Meep, on r2SCAN run on Zr₅Sn₃ (#193) finished: wire-grid polarizer extinction ratio at 193 nm = 23.8 dB, wire-grid transmittance T at λ = 193 nm = 32 %